Simulation summary

- triclinic NbCuO₃F (P1̄): DFT (r2SCAN) compression modulus 94 GPa
- monoclinic Hg₃RbBr₇ (C2/m): r2SCAN+rVV10 compression modulus 14 GPa
- orthorhombic Ni₃Zr₂P₃ (Pnma): DFT (r2SCAN) compression modulus 184 GPa
- hexagonal Au₂La (P6/mmm), spin polarisation off: DFT (r2SCAN) compression modulus 82 GPa
- tetragonal NiCaBN (P4/nmm): DFT (r2SCAN) compression modulus 139 GPa
- monoclinic Mn₂MgSi₄O₁₂ (C2): r2SCAN+U compression modulus 138 GPa
- orthorhombic CrTl₂O₄ (Pnma): DFT (r2SCAN) compression modulus 26 GPa
- HgIn2S4 (Fd-3m): DFT (r2SCAN) compression modulus 72 GPa